DFT results

We ran DFT-r2SCAN on FeHfRhSn [F-43m, #216] and found that its K_0 is 167 GPa.
We ran DFT-PBEsol on ordered W0.5Mo0.5Si2 [P4/nmm, #129] and found that its K_0 is 226 GPa.
We ran r2SCAN+U on Ca2O6VW [P21/c, #14] and found that its K_0 is 158 GPa.
We ran DFT-r2SCAN on Al2AuPd9 [P4/mmm, #123] and found that its K_0 is 180 GPa.
When BaHfO9Si3 [P-6c2, #188] is calculated with DFT-r2SCAN, the K_0 is 112 GPa.
When AsBi3Te6 [R3m, #160] is calculated with r2SCAN+D4, the K_0 is 28 GPa.
When GaPd2Sr5 [I4/mcm, #140] is calculated with DFT-r2SCAN, the K_0 is 30 GPa.
We ran DFT-r2SCAN on InLa3O3 [C2/m, #12] and found that its K_0 is 77 GPa.
When ordered Mg0.5Zn0.5Se [Pmn21, #31] is calculated with r2SCAN+rVV10, the K_0 is 58 GPa.
We ran HISS on AgLaSe4Sr2 [P2/m, #10] and found that its K_0 is 50 GPa.
We ran DFT-r2SCAN on B3Ir [P-6m2, #187] and found that its K_0 is 303 GPa.
We ran r2SCAN+U on B4Fe3HoO12 [R32, #155] and found that its K_0 is 184 GPa.
When Cu5LaPd7 [Imm2, #44] is calculated with DFT-r2SCAN, the K_0 is 151 GPa.
We ran DFT-r2SCAN on GaHf2Sb3 [P-4m2, #115] and found that its K_0 is 101 GPa.
When Al2AsGaP2 [I-4m2, #119] is calculated with GFN1-xTB (tight binding), the K_0 is 68 GPa.
We ran DFT-r2SCAN on FeLaSi [P4/nmm, #129] and found that its K_0 is 63 GPa.